Simulation summary

* Sc6IrSb2 [P-62m]: PBE, from the Fermi surface mean intraband plasma frequency 2.06 eV
* Nb3AsSe3 [P6_3/m]: r2SCAN, from the Fermi surface mean intraband plasma frequency 1.81 eV
* FeCu2P2 [C2/m]: r2SCAN, from the Fermi surface mean intraband plasma frequency 3.73 eV
* NaAl2Ge [I4/mmm]: r2SCAN, from the Fermi surface mean intraband plasma frequency 4.34 eV
* PaNpCo2 [P222_1]: r2SCAN, from the Fermi surface mean intraband plasma frequency 1.31 eV
* Hf2BCl2 [P63/mmc]: r2SCAN+rVV10, from the Fermi surface mean intraband plasma frequency 2.93 eV
* ScMoC2 [P6_3/mmc]: PBEsol, from the Fermi surface mean intraband plasma frequency 4.35 eV
* CsIn2As2 [I4/mmm]: r2SCAN+rVV10, from the Fermi surface mean intraband plasma frequency 3.73 eV
* LaCoC [P42/mmc]: r2SCAN+rVV10, from the Fermi surface mean intraband plasma frequency 1.60 eV
* Pt2MnAl [Fm-3m]: r2SCAN, from the Fermi surface mean intraband plasma frequency 5.23 eV
* Ta2NbS6 [P-31m]: r2SCAN, from the Fermi surface mean intraband plasma frequency 4.44 eV
* CaAu4Cd2 [I4/mmm]: r2SCAN+rVV10, from the Fermi surface mean intraband plasma frequency 5.40 eV
* NiAs-type FeN [P63/mmc]: r2SCAN, from the Fermi surface mean intraband plasma frequency 2.41 eV
* Li3Zn2Si2 [P3m1]: r2SCAN+rVV10, from the Fermi surface mean intraband plasma frequency 4.33 eV
* YCuSi [P6_3/mmc]: r2SCAN, from the Fermi surface mean intraband plasma frequency 2.85 eV
* La2H5 [P4/nmm]: r2SCAN+rVV10, from the Fermi surface mean intraband plasma frequency 2.59 eV
* shandite Ni3Sn2S2: r2SCAN, from the Fermi surface mean intraband plasma frequency 3.34 eV
* Ni2PdZn2 [I4/mmm]: r2SCAN, from the Fermi surface mean intraband plasma frequency 5.29 eV
* ZrCoP [Pnma]: r2SCAN, from the Fermi surface mean intraband plasma frequency 1.00 eV
* D019 Fe3Ge: r2SCAN, from the Fermi surface mean intraband plasma frequency 4.84 eV
* W2Re2Al11 [P-1]: r2SCAN, from the Fermi surface mean intraband plasma frequency 1.91 eV
* Mg7Ge4 [P-43m]: r2SCAN, from the Fermi surface mean intraband plasma frequency 3.46 eV
* Ca5Pd2 [C2/c]: r2SCAN, from the Fermi surface mean intraband plasma frequency 2.69 eV
* CaPtSi [P2_1/c]: r2SCAN, from the Fermi surface mean intraband plasma frequency 2.63 eV
* potarite (PdHg): r2SCAN, from the Fermi surface mean intraband plasma frequency 6.69 eV
* TaPt3 [P21/m]: r2SCAN, from the Fermi surface mean intraband plasma frequency 2.63 eV
* Ca7Zn4Ga4 [P-43m]: r2SCAN+rVV10, from the Fermi surface mean intraband plasma frequency 0.90 eV
* Li2PdPt [Pnma]: r2SCAN+rVV10, from the Fermi surface mean intraband plasma frequency 6.39 eV
* Rh3InPb2 [P6_3/mmc]: r2SCAN+rVV10, from the Fermi surface mean intraband plasma frequency 3.96 eV
* Th5Si3 [P63/mcm]: r2SCAN, from the Fermi surface mean intraband plasma frequency 2.82 eV
* Zr3Ru3SiAs2 [P-62m]: r2SCAN, from the Fermi surface mean intraband plasma frequency 3.40 eV
* TaReC2 [P-6m2]: r2SCAN, from the Fermi surface mean intraband plasma frequency 1.78 eV